Task: estimate the DFT-r2SCAN result for CaPtSbO6 (space group P-31c).
Answer: vibrational free energy (50 K) 68 meV/atom, vibrational free energy (100 K) 66 meV/atom, vibrational free energy (200 K) 57 meV/atom, vibrational free energy (298 K) 41 meV/atom, vibrational free energy (600 K) -44 meV/atom and vibrational free energy (1000 K) -212 meV/atom

Q: What does r2SCAN+rVV10 shifted to the HSE06 gap give for YCuTe$_{2}$ (space group Pnma, #62)?
A: The computed onset above band gap is 0.51 eV, the onset of direct absorption at 10 per μm is 2.04 eV, the direct absorption at 589 nm is 14 per μm and the efficiency of an ideal solar cell 0.5 μm thick by direct absorption is 20.1 %.

Task: estimate the r2SCAN+rVV10 result for amorphous 88.9HfO$_{2}$–7.8Sc$_{2}$O$_{3}$–3.3Y$_{2}$O$_{3}$ (mol%) (remark: a learned potential made the glass).
Answer: density 8.563 g/cm³, Young's modulus 142.389 GPa, mean coordination of the cations 6.372, mean bond length 2.121 Å and formation energy -3.749 eV/atom

Q: What does DFT-r2SCAN give for Ba4LaPd3O12 (space group C2/m)?
A: The states at the Fermi level is 0.43 per eV per atom.

Task: estimate the r2SCAN shifted to the HSE06 gap result for Li2MgZrO4 (space group I-4m2).
Answer: refractive index at long wavelengths 1.87, electronic permittivity 3.50, refractive index at 589 nm 1.90, birefringence at long wavelengths 0.076, birefringence at 589 nm 0.081 and Abbe number 44

Task: estimate the PBE0-1/3 result for CdHg$_{2}$Zn$_{3}$Te$_{6}$ (space group Pmm2, #25).
Answer: computed smallest direct gap 2.346 eV

Task: estimate the r2SCAN+rVV10 result for C$_{14}$H$_{14}$F$_{6}$N$_{2}$O$_{6}$S$_{2}$ (space group P$\bar{1}$, #2).
Answer: hole mass (at 11° from b) 6.3 m_e, hole mass (at 18° from the normal to the ab plane) 11 m_e and hole mass (at 15° from the normal to the bc plane) 24 m_e

Task: estimate the r2SCAN + SOC result for RuAsTe (space group P2$_{1}$/c, #14).
Answer: valence spin splitting 0.00 meV, valence spin splitting coefficient α 0.00 eV Å, conduction spin splitting 0.00 meV and conduction spin splitting coefficient α 0.00 eV Å

Q: What does DFT-r2SCAN give for tin-119 Mössbauer spectra of Y$_{4}$Zr$_{2}$Sn$_{3}$N$_{3}$ (space group C2/c, #15)?
A: The mean isomer shift against CaSnO3 or SnO2 is 2.09 mm/s.

Task: estimate the DFT-HSE06 result for InPaO$_{4}$ (space group P2$_{1}$2$_{1}$2, #18).
Answer: computed least direct gap 4.63 eV

Task: estimate the DFT-r2SCAN result for Sr$_{3}$InRhO$_{6}$ (space group R$\bar{3}$c, #167) (at 300 K).
Answer: frequency below which heat is carried in 100 nm grains (50%) 85 cm-1 and frequency below which heat is carried in 100 nm grains (90%) 243 cm-1

Q: What does DFT-r2SCAN give for A15 Cr$_{3}$Ge (at 300 K)?
A: The frequency below which heat is carried (50%) is 136 cm-1 and the frequency below which heat is carried (90%) is 235 cm-1.